Crystal, Symmetry, System, Theory, Result
Cl6 N1 S2 Sb1, "Immm, #71", -, rev-vdW-DF2, computed E_g^dir 1.176 eV
Al(111) bonded to corundum-structured Al2O3(01−12), -, -, r²SCAN+rVV10, vertical distance across the interface 2.00 angstrom
clinohedrite (CaH2ZnSiO5), -, "neutral silicon vacancy defect (v_Si), 40 atoms per supercell", HSE, average nearest-neighbor outward relaxation at the defect site -0.216 angstrom; maximum atomic displacement in the host lattice 1.284 angstrom
La1 Mn12, "I4/mmm, #139", -, DFT-LDA, electronic density of states near the Fermi level (within about 0.4 eV) 1.831 states/eV per atom; spin polarization near E_F 20.58 %; max. atomic spin moment m_s 1.251 μ_B
C4 Mg1 Sc3, "Immm, #71", -, r²SCAN, elastic modulus c44 110 GPa; elastic modulus c55 102 GPa; elastic modulus c66 117 GPa
orthorhombic CaTiO3(001) on top of orthorhombic BaSiN2(010), -, -, r²SCAN+rVV10 with HSE06 band edges, VBO (film − the substrate) -3.31 eV; CBO (film − the substrate) -3.52 eV
Ge4 Pb1 Si3, "Pm, #6", -, HSE, computed E_g^dir 0.744 eV
Ca2 Ge3 Ir4 Sb1, "P-4m2, #115", 121Sb Mössbauer spectrum, r²SCAN, chemical isomer shift of antimony with respect to InSb 2.31 mm/s; Sb quadrupole interaction eQV_zz 5.64 mm/s; antimony electric field gradient (V_zz) -12.9 ×10²¹ V/m²; quadrupole asymmetry parameter for antimony 0.00
Cu1 F12 Ta2, "P-1, #2", -, r²SCAN+rVV10 shifted to the HSE06 gap, refractive index extrapolated to infinite wavelength 1.51; electronic part of the relative permittivity (ε_el) 2.28; index of refraction at 589 nm 1.52; birefringence Δn at long wavelengths 0.029; birefringence Δn at 589 nm 0.031; ν_d 90
Ho1 Rb1 Te2, "R-3m, #166", -, r²SCAN+rVV10 shifted to the HSE06 gap, refractive index extrapolated to infinite wavelength 2.46; electronic part of the relative permittivity (ε_el) 6.06; index of refraction at 589 nm 2.73; birefringence Δn at long wavelengths 0.147; birefringence Δn at 589 nm 0.256; direct absorption onset at α = 1 μm⁻¹ 2.97 eV
Mg5 Pt6 Sc1, "Cmmm, #65", -, r²SCAN, real part of the dielectric constant at a wavelength of 633 nm -10; imaginary dielectric function ε_2(633 nm) 18
Bi2Al4O9, Pbam, at 300 K, r²SCAN, 50% thermal conductivity accumulation frequency 51 1/cm; 90% thermal conductivity accumulation frequency 267 1/cm